DFT results

- Tl2GeS3 [P-1]: r²SCAN+rVV10 conduction-band effective mass 0.51 m₀
- La2TeS2 [P-3m1]: r²SCAN+rVV10 averaged La self-IFC 116 N/m, averaged Te self-IFC 64 N/m, averaged S self-IFC 103 N/m
- Y2Ni2Ga [Immm]: r²SCAN CIE 1976 lightness 78, CIELAB a* -1, yellowness (b*) 1, C* value in CIELAB color space 1
- TaPd9Sn2 [P4/mmm]: r²SCAN ħω_p (intraband, unscreened) 2.31 eV, lowest bare plasma energy over all polarisations 1.58 eV, plasmonic quality factor −ε_1/ε_2 at 633 nm 0.09, solar-weighted absorptance of an optically thick sample 38 %, daylight transmittance of a 10 nm film 14 %, bandwidth of hyperbolic dispersion 0.00 eV
- 4H-plumbous iodide, calculated at 300 K: r²SCAN+rVV10 median group velocity of heat-carrying phonons along the direction of lowest thermal conductivity 0.76 km/s, τ_median of heat carriers along the axis of smallest κ 15 ps
- BaMoAsO6 [P312]: GGA-PBEsol (remark: doubtful; without LO-TO splitting) highest optical phonon frequency at Γ 725 cm^-1
- ZrTiTaVN2 [Pmm2], 1 + 1 superlattice: LDA (remark: doubtful: it includes the strain energy of another functional's geometry) ΔH_f -1.4 eV atom⁻¹
- Ni(111) on a Cs2PbCl6(111) substrate: r²SCAN+rVV10 (remark: this method failed a lab check: work of separation) separation work 1.66 J/m^2
- Ca4Te3 [R-3m]: r²SCAN+rVV10 real part of the dielectric function at 633 nm 6.3, Im(ε) at 633 nm 2.4
- C13H12N4O2 [P21/m]: r²SCAN+rVV10 shifted to the HSE06 gap refractive index n (λ → ∞) 1.88, high-frequency dielectric constant ε_∞ 3.55, refractive index at a wavelength of 589 nm 2.04, birefringence Δn at long wavelengths 0.668, 589 nm birefringence 0.962, direct absorption edge (α = 1 μm⁻¹) 2.41 eV
- K2Zr(BO3)2 [R-3m]: r²SCAN K c-axis RMS displacement at 298 K 0.129 Å, u_rms,⊥c(K, 298 K) 0.102 Å, Zr c-axis RMS displacement at 298 K 0.095 Å, u_rms,⊥c(Zr, 298 K) 0.060 Å, B c-axis RMS displacement at 298 K 0.092 Å, u_rms,⊥c(B, 298 K) 0.075 Å
- Ta2Rh5Ni [Pbam], neutral Rh vacancy (site 3 of 3), simulation box of 32 atoms: vdW-DF2 density of states within about 0.4 eV of the Fermi energy 0.674 states/eV per atom